Cs2SnHgBr6 (R-3) by HSE06 → theoretical band gap 0.82 eV
zinc zirconium fluoride (ZnZrF6) (R-3, no. 148) by PBE0 → theoretical band gap 9.54 eV
intermetallic Zr3NbTa2Au4 (Amm2, no. 38) by HSE06 → theoretical band gap 0.00 eV
ordered Co2Si0.5Ge0.5 (Imma, no. 74) by r2SCAN → theoretical band gap 0.00 eV